First-principles data

Q: What does r²SCAN+D3(BJ) give for MoPtSe$_3$Te (space group Cm, no. 8)?
A: The cell volume per atom is 22.3 Å3/atom.

Task: estimate the DFT (r2SCAN) result for K$_4$OsO$_4$ (space group I4/m, no. 87).
Answer: cell volume per atom 18.1 Å3/atom

Q: What does r²SCAN+rVV10 give for RbCrP$_2$Se$_3$S$_4$ (space group C2, no. 5)?
A: The cell volume per atom is 25.7 Å3/atom.

Task: estimate the DFT (r2SCAN) result for YTh$_3$O$_8$ (space group C2/m, no. 12).
Answer: cell volume per atom 14.3 Å3/atom